Computed values

crystal	space group	system	theory	remark	result
rhombohedral barium bismuth oxide	-	F_{O}, in the growth environment that most promotes this defect	r²SCAN with HSE06 band edges	further charges may be stable	formation energy with Fermi level at valence band top (charge -1) 1.87 eV
EuCu3Fe4O12	Im-3	-	r²SCAN+U	-	electrons per atom (filled shells, Eu 5d) 1.1; band centre from the valence band top (filled shells, Eu 5d) -3.38 eV; electrons per atom (filled shells, Eu 4f) 6.2; band centre from the valence band top (filled shells, Eu 4f) -1.19 eV; electrons per atom (filled shells, Cu 3d) 9.1; band centre from the valence band top (filled shells, Cu 3d) -3.96 eV
GdNbO4	P2/c	-	DFT-PBEsol	without LO-TO splitting	highest zone-center phonon frequency 784 cm-1
Sc3CrN4	P2/c	on the lattice of Sc3MoN4	hybrid DFT (HSE06)	-	net magnetic moment 0.38 μB/atom